First-principles data

tetragonal H7LaMg2 (space group No. 92)
functional: DFT (r2SCAN)
single-crystal elastic constant C11: 129 GPa
single-crystal elastic constant C12: 44.3 GPa
single-crystal elastic constant C13: 35.1 GPa
single-crystal elastic constant C33: 121 GPa
single-crystal elastic constant C44: 44.6 GPa
single-crystal elastic constant C66: 65.5 GPa

cubic AlFeRuTa (space group No. 216)
functional: hybrid DFT (HSE06)
calculated direct gap Eg,dir: 1.364 eV
hole eff. mass (directional harmonic avg.): 0.434 m_0

rhombohedral Mn2S6ScZr (space group No. 146)
functional: DFT (r2SCAN)
atomic volume: 20 Å^3/atom

orthorhombic GeNiY (space group No. 44)
functional: DFT (r2SCAN)
atomic volume: 18 Å^3/atom

DyY3V4O16 (space group C222)
functional: r²SCAN shifted to the HSE06 gap
refractive index in the long-wavelength limit: 2.03
high-frequency dielectric constant ε∞: 4.11
real part of the complex refractive index at 589 nm: 2.08
Δn (long-wavelength limit): 0.168
birefringence Δn at 589 nm: 0.183
Abbe number Vd: 28

tetragonal IrO6V2 (space group No. 136)
functional: DFT (r2SCAN)
calculated energy band gap: 0.0 eV

Co2MoSi (space group P4/mmm)
functional: DFT (r2SCAN)
ħω_p: 5.58 eV
rms band velocity at the Fermi level: 5.07 ×10⁵ m/s
λ × ρ0: 8.81 ×10⁻¹⁶ Ω m²
ωp,min: 4.27 eV
largest principal plasma frequency: 6.14 eV
ρλ along the most favorable axis: 7.09 ×10⁻¹⁶ Ω m²

hexagonal CuNbPt (space group No. 187)
functional: DFT (r2SCAN)
G-modulus: 75.8 GPa
elastic modulus: 204 GPa
Poisson coefficient: 0.35
density: 13.1 g cm⁻³
B: 224 GPa
universal anisotropy: 1.1

(110)-oriented tetragonal AuPdZn2 surface (space group No. 123), outermost layer AuPdZn2, subsurface AuPdZn2
functional: DFT (r2SCAN)
work function Φ: 4.8 eV

tetragonal Ca2CuPd4Sb3 (space group No. 115)
functional: DFT (r2SCAN)
CIELAB lightness: 76
CIE 1976 a* coordinate: 1
CIE b*: 6
C*ab: 6

orthorhombic GeLi2SSe2 (space group No. 36)
functional: DFT (r2SCAN)
remark: doubtful
hole eff. mass (directional harmonic avg.): 1.022 m_0

Ca3InO (space group Pm-3m), (211) surface
functional: DFT (r2SCAN)
surface energy per unit area: 0.9 J/m2

tetragonal Ag2Br3Cl2Cs3 (space group No. 139)
functional: DFT (r2SCAN)
atomic volume: 37 Å^3/atom

Y5HfRh6 (space group Immm)
functional: DFT (r2SCAN)
ħω_p: 4.47 eV
rms band velocity at the Fermi level: 5.13 ×10⁵ m/s
λ × ρ0: 14.1 ×10⁻¹⁶ Ω m²
ωp,min: 4.37 eV
largest principal plasma frequency: 4.53 eV
ρλ along the most favorable axis: 14.0 ×10⁻¹⁶ Ω m²

(010)-oriented triclinic CuO15V6 surface (space group No. 2), outermost layer Cu, subsurface 2 O, Cu, 2 O, 3 O, O, 2 V, 2 O and V and, on the other side, outermost layer 2 O, subsurface 3 O
functional: DFT (r2SCAN)
average surface energy: 0.51 J/m2
mean surface stress (fxx + fyy)/2 (tension positive): -0.1 N/m

orthorhombic As3B5NP (space group No. 44)
functional: DFT (r2SCAN)
formation energy per atom: -0.1 eV atom⁻¹

monoclinic AlPd2Sr3 (space group No. 14)
functional: DFT (r2SCAN)
average Bader charge of Sr: 1.23 e
average Bader charge of Pd: -2.27 e
average Bader charge of Al: 0.86 e

orthorhombic PdSn3Y (space group No. 65)
functional: DFT (r2SCAN)
ħω_p: 3.85 eV
rms band velocity at the Fermi level: 7.41 ×10⁵ m/s
λ × ρ0: 26.6 ×10⁻¹⁶ Ω m²
ωp,min: 2.09 eV
largest principal plasma frequency: 4.51 eV
ρλ along the most favorable axis: 19.2 ×10⁻¹⁶ Ω m²

tetragonal ClNTh (space group No. 129), electrons as charge carriers
functional: r²SCAN with spin–orbit coupling
(S²σ/τ)_max at room temperature: 3.6 ×10¹⁰ W/(m K² s)
(S²σ/τ)_max at T = 600 K: 9.7 ×10¹⁰ W/(m K² s)
(S²σ/τ)_max at T = 900 K: 17 ×10¹⁰ W/(m K² s)

rhombohedral Al2Co15Y2 (space group No. 166)
functional: DFT (r2SCAN)
maximum local magnetic moment: 1.83 Bohr magnetons
spontaneous magnetization: 1.12 T
magnitude of the spin polarisation of the Fermi-level density of states: 46 %
energetic preference for ferromagnetism over the lowest-lying alternative ordering: 133 meV per magnetic atom

RbH2I3O9 (space group P1)
functional: DFT (r2SCAN)
electron occupation of the 2p subshell per oxygen atom: 4.9
centre of gravity of the occupied O 2p states with respect to the top of the valence band: -2.28 eV

orthorhombic Hf2In3Zn3 (space group No. 47)
functional: DFT (r2SCAN)
average interband ε₂ between 800 and 2500 nm: 11

tetragonal Cd9O2S7 (space group No. 115)
functional: hybrid DFT (HSE06)
calculated energy band gap: 0.9 eV

cubic B6Mg4O13 (space group No. 217)
functional: DFT (r2SCAN)
calculated energy band gap: 5.6 eV

rhombohedral Au2Pd3Zn2 (space group No. 166)
functional: DFT (r2SCAN)
Fermi-level DOS including spin-orbit effects: 0.29 per eV per atom

cubic GeNi2O4 (space group No. 227), Ge 3d core level, reference: germanium, in space group 227
functional: DFT (r2SCAN)
core-electron binding energy (CEBE) measured from the VB top: 29.77 eV
ΔBE: 0.41 eV
initial-state component of the XPS chemical shift: -0.39 eV
relaxation contribution to the binding energy shift: 0.81 eV

(TaxV1−x)2O5 (x = 0.25) (space group No. 15), substitutionally disordered alloy
functional: hybrid DFT (HSE06)
calculated energy band gap: 2.9 eV

Ba2SiSe3S (space group P21/m), electrons
functional: HSE06 with spin–orbit coupling
thermoelectric power (TEP) at 900 K with doping of 1e+18 per cubic centimetre: -671 μV K⁻¹
thermoelectric power (TEP) at 900 K with doping of 1e+19 per cubic centimetre: -474 μV K⁻¹
thermoelectric power (TEP) at 900 K with doping of 1e+20 per cubic centimetre: -280 μV K⁻¹
thermoelectric power (TEP) at 900 K with doping of 1e+21 per cubic centimetre: -120 μV K⁻¹

monoclinic Ba3Bi4Sc2 (space group No. 12)
functional: r²SCAN+rVV10
energy separation between the two highest valence bands: 0.02 eV

trigonal ordered Mg0.25Zn0.75S0.5Se0.5 (space group No. 156)
functional: DFT (r2SCAN)
formation energy per atom: -1.1 eV atom⁻¹

tetragonal InRbTe2 (space group No. 140)
functional: r²SCAN+rVV10
density: 5.27 g cm⁻³
energy relative to the most stable decomposition products: -85 meV atom⁻¹
cohesive energy per atom: 3.02 eV atom⁻¹

MnFe4 (space group Fmmm), (110) surface
functional: DFT (r2SCAN)
surface energy per unit area: 2.3 J/m2